{"formula": "α-Co₂Si(001) on a rhombohedral ZnPtF₆(011̄2) substrate", "xc": "r²SCAN+rVV10", "shortest interatomic distance across the interface [angstrom]": 1.90, "dipole-induced potential shift at the interface [eV]": -2.42}
{"formula": "ScAuGe", "sg": "F-43m", "xc": "r2SCAN meta-GGA", "scandium 3d occupation number per atom": 1.8, "occupied Sc 3d band center relative to the valence band maximum [eV]": -2.67, "gold 5d occupation number per atom": 9.5, "occupied Au 5d band center relative to the valence band maximum [eV]": -5.89, "germanium 4s occupation number per atom": 1.6, "occupied Ge 4s band center relative to the valence band maximum [eV]": -8.84}
{"formula": "tetragonal ZrTi₂Zn", "sg": "P4/mmm", "xc": "r2SCAN meta-GGA", "electronic density of states at the Fermi level N(EF) [per eV per atom]": 0.73}
{"formula": "orthorhombic CaSn₄", "sg": "Imma", "xc": "r2SCAN meta-GGA", "Ca-site Vzz [×10²¹ V/m²]": 1.03, "calcium electric field gradient (EFG) asymmetry parameter": 0.58, "magnitude of the Ca quadrupole coupling constant [MHz]": 1.02, "highest zero-field quadrupole resonance frequency of the Ca nuclei [MHz]": 0.210}